Q: What does DFT-HSE06 give for Ba$_{2}$CaO$_{6}$Se (Fm$\bar{3}$m)?
A: The formation enthalpy is -2.20 eV atom⁻¹.